Computed values

[MACE-MPA-0 (machine-learned potential)] Ge1 Nb2 Si1 Ti2 (space group No. 99): unit cell volume (6 atoms) = 95.38 Å³, volume per atom = 15.90 Å³
[PET-OMAD-S (machine-learned potential)] As4 Be1 Cd1 Pb2 (space group No. 82): cell volume V (16 atoms) = 415.8 Å³
[BLYP] cuprite (cuprous oxide): unit cell volume = 83.16 Å³, number of atoms in the cell = 6
[PET-MAD-S 1.6 (machine-learned potential)] Bi3 Ge4 Sb1 Te10 (space group No. 6): unit cell volume = 595.0 Å³, number of formula units Z = 1, volume per atom = 33.05 Å³